DFT results

Crystal & Symmetry & Case & Theory & Remark & Result \\
\hline
Mo2V2C3 & No. 160 & at p = 16 GPa & PBEsol+DMFT & - & Sommerfeld parameter γ 10.703 mJ/(mol K²) \\
La3SiTe2 & No. 139 & - & a learned potential, harmonic, on a structure that the potential relaxed and DFT didn't & - & upper-to-lower edge frequency ratio of the lowest phonon band gap (machine-learning potential, 1 if no gap) 1.13; MLIP zero-point energy E_ZPE 23.3 meV/atom; S_vib (298 K, MLIP) 243.6 J/(mol K) \\
V3WCN2 & Imm2 & - & PBEsol+DMFT & - & Sommerfeld parameter γ 13.440 mJ/(mol K²) \\
As–Te–Se glass (12 at.% As, 50 at.% Te and 38 at.% Se) & - & - & r²SCAN+rVV10 & a learned potential made the glass & vibrational entropy at 300 K 5.75 k_B per atom; energy of zero-point motion 20.1 meV/atom \\
Rh9Ir2Pd & No. 123 & - & DFT (r2SCAN) & - & energy above the ground-state hull 26 meV/atom; cohesive energy E_c 5.60 eV atom⁻¹; density of states at the Fermi level 1.16 per eV per atom; band value of the electronic specific heat coefficient 32.6 mJ/(mol K²); calculated density 14.12 g cm⁻³; formation energy with SOC 0.005 eV atom⁻¹ \\
KCrP2S7 & No. 5 & - & DFT (r2SCAN) & - & constant-volume heat capacity at 50 K 66 J/(mol K); constant-volume heat capacity at 100 K 131 J/(mol K); constant-volume heat capacity at 200 K 202 J/(mol K); constant-volume heat capacity at 298 K 234 J/(mol K); constant-volume heat capacity at 600 K 263 J/(mol K); constant-volume heat capacity at 1000 K 270 J/(mol K) \\
MgGaAlGe & No. 6 & - & DFT (r2SCAN) & - & energy above the ground-state hull 175 meV/atom; cohesive energy E_c 2.97 eV atom⁻¹; density of states at the Fermi level 0.27 per eV per atom; band value of the electronic specific heat coefficient 2.60 mJ/(mol K²); calculated density 4.35 g cm⁻³ \\
TaFeNi & No. 74 & - & DFT (r2SCAN) & - & energy above the ground-state hull 81 meV/atom; cohesive energy E_c 5.88 eV atom⁻¹; density of states at the Fermi level 1.17 per eV per atom; band value of the electronic specific heat coefficient 8.31 mJ/(mol K²); calculated density 12.57 g cm⁻³; formation energy with SOC -0.125 eV atom⁻¹ \\
La2AsSe & No. 123 & - & DFT (r2SCAN) & - & entropy at 298.15 K 157.68 J/(mol K) \\
CuAl2-type Ta2Ni & No. 140 & - & r²SCAN+DMFT at 600 K with a fixed double counting & - & magnetic-ion contribution to the states at the poorer edge of the DMFT gap (0 if there is no gap or a wide band sets it) 0.00 %; electronic heat capacity coefficient by DMFT 7.11 mJ/(mol K²) \\
La3Ni2Si3 & Cmcm & - & DFT (r2SCAN) & - & energy above the ground-state hull 33 meV/atom; cohesive energy E_c 5.13 eV atom⁻¹; density of states at the Fermi level 0.53 per eV per atom; band value of the electronic specific heat coefficient 10.08 mJ/(mol K²); calculated density 5.86 g cm⁻³ \\
ScPtAl & No. 189 & - & r²SCAN, harmonic, at constant volume & - & lattice specific heat at 298 K in the harmonic approximation (r2SCAN) 69.6 J/(mol K) \\